First-principles data

* W₃MoS₈ (P6̄m2, No. 187), W vacancy (V_W), position 1a, x/a = 0, y/b = 0, z/c = 0: r2SCAN+rVV10 with HSE06 band edges (0/-1) CTL above the VBM 0.39 eV, (0/-1) CTL below the CBM 0.92 eV, (-1/-2) CTL above the VBM 0.68 eV, (-1/-2) CTL below the CBM 0.63 eV
* Fm-3m Al(110) on Pm-3m Ba3SnO(110): r2SCAN+rVV10 interfacial work of separation 1.13 J m⁻², shortest interfacial contact distance 2.64 Å, work function of the film minus that of the substrate 2.54 eV
* Ruddlesden–Popper K₃Cd₂F₇: r2SCAN shortest Cd–F distance 2.18 Å, shortest K–F distance 2.53 Å
* Y₃AgO₆ (P1̄, No. 2), positive charge carriers (holes): HSE06 + SOC maximum PF/τ at 300 K 22 ×10¹⁰ W/(m K² s), maximum PF/τ at 600 K 33 ×10¹⁰ W/(m K² s), maximum PF/τ at 900 K 40 ×10¹⁰ W/(m K² s)
* W₂Ga₂Al₇ (C2/m, No. 12): r2SCAN average volume per atom 16 Å3/atom
* La₂InAl₅ (Amm2, No. 38): r2SCAN width of the hyperbolic frequency range 0.00 eV, mean ε2 over 800–2500 nm (interband only, no Drude term) 38
* Hf₄InAlN₂ (P6̄m2, No. 187): r2SCAN density of states at the Fermi level 0.31 per eV per atom
* Zn₆HfO₈ (Fm3̄m, No. 225): HLE16 (remark: doubtful) direction-averaged hole mass mh (harmonic mean) 1.211 m_e